First-principles data

Crystal; Space group; Case; Method; Result
Y2Ni2Ga3; C2/m; -; GAM; mean density of states in a window of roughly ±0.2 eV centred on EF 0.677 states/eV per atom
Al4Ni3Rh; P4/mmm; -; N12-SX; mean density of states in a window of roughly ±0.2 eV centred on EF 0.309 states/eV per atom
Zr3S3Se2Te; P3m1; ε_biax = +1.6% in the (0001) plane, all other strains zero; HSE06+D3(BJ); mean density of states in a window of roughly ±0.2 eV centred on EF 0.119 states/eV per atom
RuIr8; I4/mmm; +3% uniaxial strain along [100], other dimensions held; GGA-PBEsol; "mean density of states in a window of roughly ±0.2 eV centred on EF 0.892 states/eV per atom; E_strain 26.01 meV atom⁻¹; axial stress under uniaxial loading (tensile positive) 18.92 GPa"